Within DFT (r2SCAN), cubic Ca3Pd4Tl4 [I-43m] is found to have a net magnetic moment of 0.00 μB per atom.

Within DFT (r2SCAN), triclinic CaF6FeLi [P1] is found to have a net magnetic moment of 0.00 μB per atom.

rhombohedral Ba2O6ScV [R-3m] was studied in r²SCAN+rVV10, where its net magnetic moment equals 0.00 μB per atom.

Within DFT-PBE, orthorhombic CoTi3 [Cmcm] is found to have a net magnetic moment of 0.00 μB per atom.

Within DFT (r2SCAN), cubic AsRuTi6 [Pm-3] (remark: the magnetic order is undecided) is found to have a net magnetic moment of 0.10 μB per atom.

Na2CdSnO4 [Pmn21] was studied in r²SCAN+rVV10, where its net magnetic moment equals 0.00 μB per atom.

trigonal BBaGaO4 [P3] was studied in DFT-PBEsol, where its net magnetic moment equals 0.00 μB per atom.

Within DFT (r2SCAN), LaAu [Cmcm] is found to have a net magnetic moment of 0.00 μB per atom.

orthorhombic AlCd2Li2P3 [Imm2] was studied in DFT (r2SCAN), where its net magnetic moment equals 0.00 μB per atom.

Within DFT-PBE, SiO2 [I4/mcm] is found to have a net magnetic moment of 0.00 μB per atom.

Within DFT (r2SCAN), tetragonal Co2Ga5Y [P4/mmm] is found to have a net magnetic moment of 0.00 μB per atom.

Within DFT (r2SCAN), monoclinic As2BaO8Zr [C2/m] is found to have a net magnetic moment of 0.00 μB per atom.

Within DFT-PBE, cubic BiIrLu [F-43m] is found to have a net magnetic moment of 0.00 μB per atom.

CsIBr [I4/mmm] was studied in r²SCANh, where its net magnetic moment equals 0.00 μB per atom.

Within r²SCAN+rVV10, CsTa2O5F [Imma] is found to have a net magnetic moment of 0.00 μB per atom.

TlSbTeSe [Pm] was studied in r²SCAN+rVV10, where its net magnetic moment equals 0.00 μB per atom.

tetragonal Mn3Pt2Sn2 [I-42d] was studied in DFT (r2SCAN), where its net magnetic moment equals 1.86 μB per atom.

rhombohedral SiTe2Ti2 [R-3m] was studied in DFT-PBE, where its net magnetic moment equals 0.00 μB per atom.

Within r²SCAN+U, NiCoMnF6 [P42nm] is found to have a net magnetic moment of 0.00 μB per atom.

Li2PdBe [F-43m] was studied in DFT (r2SCAN), where its net magnetic moment equals 0.00 μB per atom.

trigonal CoO6Ti2Tl [P-31m] was studied in DFT (r2SCAN), where its net magnetic moment equals 0.00 μB per atom.

Within DFT (r2SCAN), monoclinic B3Ca2H13 [Cm] is found to have a net magnetic moment of 0.00 μB per atom.

Within DFT (r2SCAN), BaAuPb2Bi [I4mm] is found to have a net magnetic moment of 0.00 μB per atom.

monoclinic KPSe5Ti [C2/m] was studied in r²SCAN+rVV10, where its net magnetic moment equals 0.00 μB per atom.